r²SCAN+rVV10 gives RbTcO2F4 (space group P-421m) a Tc NQCC (absolute value) of 34.5 MHz, a highest nuclear quadrupole resonance frequency of technetium of 5.45 MHz, an oxygen electric field gradient (V_zz) of 8.53 ×10²¹ V/m², an electric field gradient asymmetry η at the oxygen nucleus of 0.36, an O NQCC (absolute value) of 5.28 MHz and a highest nuclear quadrupole resonance frequency of oxygen of 1.54 MHz.
DFT (r2SCAN) gives Ni4ZnB (space group Immm) a Drude plasma energy ħΩ_p of 3.52 eV, an rms band velocity at the Fermi level of 3.14 ×10⁵ m/s, a product of resistivity and mean free path of 13.6 ×10⁻¹⁶ Ω m², a smallest principal plasma frequency of 3.07 eV, an ω_p,max of 3.97 eV and a ρλ along the most favorable axis of 11.0 ×10⁻¹⁶ Ω m².
DFT (r2SCAN) gives Al2WCN2 (space group P3m1) a calculated E_gap of 0.00 eV.
r²SCANh gives hexagonal lanthanum oxide (space group P-3m1) a static dielectric constant κ of 25.1. Measurements on it find a static permittivity of 30 (approximate value).
r²SCAN+U gives a (001)-oriented surface of CuNiF4 (copper nickel fluoride) (space group P2_1/c) (F-terminated, with F and CuNi beneath) an E_surf of 0.59 J/m^2.
r²SCAN+rVV10 predicts that SiTe2 (space group P21/c) has an electron effective mass m* of 0.47 m_0.
r²SCAN+SOC gives KNiIO6 (potassium nickel(IV) periodate) (space group P312) (remark: The holes are so heavy that they may hop rather than move in bands, which the calculation assumes) a S_a (undoped, 900 K) of -297 μV K⁻¹ and a c-axis Seebeck coefficient α_c (undoped, T = 900 K) of -125 μV K⁻¹.
G0W0+BSE predicts that CsLiI2 (cesium lithium iodide) (space group P4/nmm) has a refractive index at λ = 589 nm from the Bethe–Salpeter equation of 1.875.
DFT (r2SCAN) predicts that Y2Co2In2C (yttrium cobalt indium carbide) (space group C2/m) has an electronic density of states at the Fermi level N(E_F) of 0.46 per eV per atom.
r²SCAN+rVV10 predicts that a (110)-oriented surface of Rb2PtAs2 (rubidium platinum arsenide) (space group Cmcm) (Rb-terminated, with As and Rb beneath, from the bulk band edges) (remark: The ionisation energy lies outside the usual range, so it may be wrong) has a surface ionization potential of 1.57 eV.
r²SCAN+rVV10 predicts that ZnSnSbAs (space group R3m) (at 600 K) has a third-order force as a percentage of the second-order force for classical thermal displacements of 26, a Γ_4ph as a percentage of Γ_total for heat-carrying phonons of 25 and a percentage contribution of tunneling to thermal conductivity of 2.
DFT (r2SCAN) gives intermetallic Mn3Ir (space group P4/mmm) a Drude plasma energy ħΩ_p of 4.24 eV, an rms band velocity at the Fermi level of 5.07 ×10⁵ m/s, a product of resistivity and mean free path of 14.3 ×10⁻¹⁶ Ω m², a smallest principal plasma frequency of 3.44 eV, an ω_p,max of 5.50 eV and a ρλ along the most favorable axis of 8.89 ×10⁻¹⁶ Ω m².
DFT (r2SCAN) gives intermetallic SrIn2Sn2 (space group I4/mmm) a density of states at the Fermi level with spin-orbit coupling of 0.45 per eV per atom.
DFT (r2SCAN) gives NiAgSn2 (space group P-3m1) a CIELAB lightness of 81, a CIELAB a* of 1, a CIELAB b* (+ yellow, − blue) of -2 and a metric chroma C*_ab of 2.
r²SCAN+SOC predicts that electron carriers in SrCa2As2 (strontium calcium arsenide) (space group P-3m1) has a S (600 K, doping 1e+18 cm⁻³) of -662 μV K⁻¹, a S (600 K, doping 1e+19 cm⁻³) of -464 μV K⁻¹, a S (600 K, doping 1e+20 cm⁻³) of -272 μV K⁻¹ and a S (600 K, doping 1e+21 cm⁻³) of -112 μV K⁻¹.
DFT (r2SCAN) gives TiAu4Al (space group Cmmm) an elastic modulus c44 of 45.1 GPa, an elastic modulus c55 of 16.2 GPa and an elastic modulus c66 of 66.2 GPa.